Computed values

| compound | symmetry | theory | result |
|---|---|---|---|
| rhombohedral nickel lead bromide (NiPbBr₆) | R-3, rhombohedral | HSE | cell volume (hexagonal axes, Z = 3) 706.5 Å³ |
| B2 TiAl | Pm-3m | GGA-PBE | cell volume (Z = 1) 32.32 Å³ |
| monoclinic Mg₆Hg₄SeSTe₈ | Pm, monoclinic | HSE | cell volume 650.6 Å³; number of formula units Z 1 |
| face-centered cubic Rh | - | r²SCAN | cell volume 55.07 Å³; number of atoms in the cell 4 |